Simulation summary

We ran r2SCAN+U on orthorhombic LiRbO [Pnma, No. 62] and found that its quadrupole coupling of ⁷Li is 0.531 MHz.